Calculated properties

[r²SCAN] intermetallic Zr3Nb2Ir3 (space group #193): PDOS(EF) of zirconium 4d orbitals per eV per atom of Zr = 0.76, PDOS(EF) of niobium 4d orbitals per eV per atom of Nb = 0.98, PDOS(EF) of iridium 5d orbitals per eV per atom of Ir = 0.31
[r2SCAN+U] iron niobium oxide Fe2Nb2O7 (space group #12): hole effective mass along [010] = 5.6 m_e
[Boltzmann equation in PET-MAD, on a structure that the potential relaxed and DFT didn't] GaAlAsP (space group #156), temperature: 300: mean phonon thermal conductivity κph at room temperature from the Peierls-Boltzmann equation with a learned interatomic potential = 29.37 W/m-K, lattice thermal conductivity along the most conductive direction at room temperature from the Boltzmann transport equation with a machine-learned potential = 36.03 W/m-K, lowest principal lattice thermal conductivity (LTC) at room temperature from a phonon BTE calculation with a machine learning potential (MLP) = 16.05 W/m-K, max-to-min anisotropy ratio of the phonon thermal conductivity at room temperature from BTE calculations with a machine-learned force field = 2.25, Tr(κL)/3 of the isotope-pure crystal at room temperature from the phonon Boltzmann equation with an ML interatomic potential = 29.72 W/m-K, mean frequency-normalised phonon linewidth at room temperature from MLIP-based Boltzmann transport = 0.46 %
[r²SCAN] magnesium titanium nitride Mg4TiN4 (space group #2): formation energy = -1.17 eV atom⁻¹
[OFR2] spinel cadmium selenochromite: magnetic moment = 0.86 μ_B/atom; vs experimental value: saturation moment per atom 0.849 μB (spinel, single crystal, 4.2 K, flux grown)
[r²SCAN] cobalt silicide Co5Si (space group #59), (130) slab, Co5Si-terminated, with Co5Si beneath: work function φ = 4.97 eV
[MACE-MPA-0 (machine-learned potential)] ScTaN2O (space group Fmm2): softest optical mode frequency at q = 0 (negative if unstable) = -33.02 cm⁻¹
[r2SCAN+rVV10] Cs5BiHfO3 (space group Cmc21): crystallographic density Dx = 4.99 g/cm^3, E_compound − E_competing phases = 118 meV per atom, cohesive energy = 3.92 eV atom⁻¹
[r²SCAN] Zr6ZnSn (space group Pm-3): formation energy = -0.25 eV atom⁻¹
[HSE06] zircon (ZrSiO4), N–P complex (N_O–P_Si) (remark: the host may rearrange around N_O–P_Si(+3)): E_bind (N_O (q = +2) + P_Si (q = +1) -> (N_O-P_Si) (q = +3), > 0 is attractive) = -0.77 eV
[strained cells' levels (r2SCAN, without spin-orbit coupling)] CuZnAuSiTe4 (space group #82), temperature: 600, bands: hse06, carriers: electrons, doping: 19: electron DP constant = 5.4 eV
[HSE06] Rb2CaEuBi2 (space group P-4m2): computed direct band gap = 1.41 eV
[r2SCAN+rVV10] chromium ruthenium antimonide CrRuSb6 (space group #12): average QTAIM atomic volume of Cr = 13.8 Å3, average QTAIM atomic volume of Ru = 19.7 Å3, average QTAIM atomic volume of Sb = 28.7 Å3
[r²SCAN] CuGe2P3 (space group Cc), at 300 K: ω at 50% κph accumulation (100 nm grains) = 86 cm⁻¹, ω at 90% κph accumulation (100 nm grains) = 140 cm⁻¹
[r²SCAN] barium terbium niobium oxide Ba2TbNbO6 (space group #87), (110) slab, O-terminated, with 2 Ba beneath, from the bulk band edges (remark: 4f levels left out): E_vac − E_CBM = 0.57 eV
[HSE06] hafnium tin oxide Hf3SnO8 (space group #3): computed energy gap = 5.51 eV